r²SCAN+rVV10 predicts that NdPrK₂Se₄ (space group P2/m) has a mean net atomic charge of K from Bader analysis of 0.80 e, a mean net atomic charge of Pr from Bader analysis of 1.90 e, a mean net atomic charge of Nd from Bader analysis of 1.89 e and a mean net atomic charge of Se from Bader analysis of -1.35 e.
r²SCAN shifted to the HSE06 gap predicts that ReNa₄O₅ (space group P-1) has a refractive index n (λ → ∞) of 2.05, a high-frequency dielectric constant of 4.19, an index of refraction at 589 nm of 1.68, an optical anisotropy Δn in the long-wavelength limit of 0.137, a birefringence at 589 nm of 0.727 and an absorption threshold for vertical transitions at α = 1 μm⁻¹ of 1.71 eV.